DFT results

compound & space group & system & theory & remark & result \\
\hline
SrCd$_2$O$_3$ & Immm, no. 71 & - & MACE-MPA-0 (machine-learned potential) & - & wavenumber of the lowest-lying optical phonon at the Brillouin zone centre (negative if imaginary) -122.5 cm-1 \\
Mg$_4$PdAl & I422, no. 97 & - & DFT (PBEsol) & - & wavenumber of the lowest-lying optical phonon at the Brillouin zone centre (negative if imaginary) 114.8 cm-1 \\
Au$_2$AgGa$_2$ & P$\bar{3}$m1, no. 164 & - & HISS & doubtful: it relaxed to a cell whose proportions differ from the given one's by over 8% & wavenumber of the lowest-lying optical phonon at the Brillouin zone centre (negative if imaginary) 64.48 cm-1 \\
Ba2CoZnN & P4/mmm & - & HSE06 hybrid DFT & - & wavenumber of the lowest-lying optical phonon at the Brillouin zone centre (negative if imaginary) 38.13 cm-1 \\
RbKSe & F$\bar{4}$3m, no. 216 & - & PET-OMat-S (machine-learned potential) & - & wavenumber of the lowest-lying optical phonon at the Brillouin zone centre (negative if imaginary) 93.36 cm-1; isotropic average of the lattice thermal conductivity tensor at room temperature 1.148 W/(m K); κ$_l$,avg (300 K, no isotope scattering) 1.153 W/(m K) \\
C11b Cr2Al & I4/mmm & -1% uniaxial strain along [100] & DFT-LDA & - & wavenumber of the lowest-lying optical phonon at the Brillouin zone centre (negative if imaginary) 234.7 cm-1 \\
GaAl$_3$AsSb$_3$ & P3m1, no. 156 & uniaxial strain ε = +2.4% along [0001] & PBEsol+D3(BJ) & - & wavenumber of the lowest-lying optical phonon at the Brillouin zone centre (negative if imaginary) 39.55 cm-1 \\
K$_2$BaSnI$_6$ & R3, no. 146 & +1.6% axial strain along [11$\bar{2}$0] at fixed cross-section & r2SCAN meta-GGA & - & wavenumber of the lowest-lying optical phonon at the Brillouin zone centre (negative if imaginary) 29.40 cm-1 \\